Calculated properties

r2SCAN+rVV10 and r2SCAN predicts that Bi2 Ca2 Se5 [P-3m1, trigonal] has a mean longitudinal polar phonon of 20 meV.

r2SCAN+rVV10 and r2SCAN gives Bi1 Rb1 S4 Si1 [P21/c, monoclinic] a mean longitudinal polar phonon of 23 meV.

r2SCAN+rVV10 and r2SCAN gives Tl3VS4 [I-43m] a mean longitudinal polar phonon of 19 meV.

r2SCAN predicts that Ca1 Mg2 P2 [P-3m1, trigonal] has a mean longitudinal polar phonon of 43 meV.

r2SCAN gives Al2 Ca1 N6 Si2 Sr1 [P1, triclinic] a mean longitudinal polar phonon of 72 meV.

r2SCAN predicts that Y4N2Te2Se [C2/m] has a mean longitudinal polar phonon of 26 meV.

r2SCAN+rVV10 and r2SCAN predicts that Ga1 P1 Se4 [P21/c, monoclinic] has a mean longitudinal polar phonon of 26 meV.

r2SCAN predicts that Ba2 Ca1 O6 Se1 [Fm-3m, cubic] has a mean longitudinal polar phonon of 60 meV.

r2SCAN gives Er3 Pr1 S6 [P21/m, monoclinic] a mean longitudinal polar phonon of 37 meV.

r2SCAN gives ordered Mg0.5Zn0.5S [Pna21, orthorhombic] a mean longitudinal polar phonon of 47 meV.

r2SCAN predicts that Mg2 O12 Zr5 [P-1, triclinic] has a mean longitudinal polar phonon of 74 meV.

r2SCAN predicts that Ir1 Mn1 Si1 Ti1 [F-43m, cubic] has a mean longitudinal polar phonon of 50 meV.